| Compound | Theory | Result |
|---|---|---|
| R-3m AgInO2(01-12) on P63/mmc ScAl3C3(10-14) | r2SCAN+rVV10 | work per unit area to separate the interface into two free surfaces 2.96 J m⁻²; shortest interatomic distance across the interface 1.79 Å; dipole-induced potential shift at the interface -0.80 eV |
| Fm-3m TaN(100) on Fm-3m AcH2(111) | r2SCAN+rVV10 | work per unit area to separate the interface into two free surfaces 1.73 J m⁻²; shortest interatomic distance across the interface 2.00 Å; contact potential difference Φ(TaN) − Φ(AcH2) 1.10 eV |